DFT results

formula; space group; system; method; remark; result
AlAs; -; Al hopping between interstitial positions, ion charge: 3, path: the easiest; r2SCAN on a learned potential's paths; -; migration barrier 1.09 eV
SrCr₂C₂; No. 139; -1% biaxial strain in the (001) plane; vdW-DF-cx; -; volume 14 Å³ per atom
CsCuS₄; No. 19; -; r2SCAN+rVV10 and r2SCAN; -; "elastic constant (C44) 5.7 GPa; elastic constant (C55) 11.2 GPa; elastic constant (C66) 11.8 GPa"
Ca₂OSe; No. 47; -; DFT-r2SCAN; -; volume 20 Å³ per atom
tetragonal AgGaS₂(101)/trigonal Te(101̄0) stack; -; -; r2SCAN+rVV10; -; "work of separation 0.46 J/m²; shortest distance across 2.81 Å; interface dipole 0.58 eV"
Ag₆Al; No. 148; -; DFT-r2SCAN; -; "states at the Fermi level per eV per atom of its element (Ag 4d) 0.047; states at the Fermi level per eV per atom of its element (Al 3p) 0.57"
RuPtZnAl; No. 216; -; DFT-r2SCAN; metallic, and in good metals electrons carry most of the heat; "electronic thermal conductivity by Wiedemann Franz at 300 K 210 W/(m K); bulk over shear modulus 1.97; longitudinal sound speed 5.51 km/s; transverse sound speed 3.03 km/s; mean sound speed 3.38 km/s; Debye temperature 422 K; minimum lattice thermal conductivity 1.1 W/(m K)"
P42/mmc PtS(101) on I-42d CuBS2(110); -; -; r2SCAN+rVV10 with HSE06 band edges; -; "valence offset (film less substrate) 0.274 eV; conduction offset (film less substrate) -0.895 eV"
Ca₃Bi₂Sb; No. 193; -; r2SCAN+rVV10; -; "mean Bader basin volume (Ca) 16.0 Å³; mean Bader basin volume (Bi) 51.5 Å³; mean Bader basin volume (Sb) 49.9 Å³"
V on ZnSe(110); -; -; r2SCAN with HSE06 band edges; "this method failed a lab check: a barrier's change between two contacts on one III–V crystal; this method failed a lab check: a barrier's change between two nitrides or other such compounds on Si or Ge"; "electron barrier 0.50 eV; hole barrier 1.79 eV"
La₄GaTeS₂; No. 10; -; r2SCAN+rVV10; -; "mean Bader charge (La) 1.52 e; mean Bader charge (Ga) -1.68 e; mean Bader charge (Te) -1.38 e; mean Bader charge (S) -1.51 e"
KOsF₆; No. 148; -; DFT-r2SCAN; -; "mean on site force constant (K) 25 N/m; mean on site force constant (Os) 936 N/m; mean on site force constant (F) 168 N/m"
orthorhombic CaVO₃; No. 62; -; r2SCAN+U; without LO-TO splitting; highest zone-center phonon frequency 775 cm⁻¹
4H-Ag; -; +2.4% uniaxial strain along [11-20]; MACE-MPA-0 (machine-learned potential); without LO-TO splitting; highest zone-center phonon frequency 146 cm⁻¹
BaAg2SnSe4; I222; -; r2SCAN+rVV10; -; "gap slope with pressure -77.1 meV/GPa; calculated gap slope with log volume 2.65 eV; calculated least direct gap slope with log volume 2.36 eV; hydrostatic bulk modulus 34.4 GPa"
1L-MoSi₂N₄ on a WSi₂(110) electrode; -; -; r2SCAN+rVV10; -; "unrelaxed work of separation 0.392 J/m²; spacing 3.509 Å; work function of the contact 4.335 eV; change of vacuum level on adding the sheet -0.437 eV"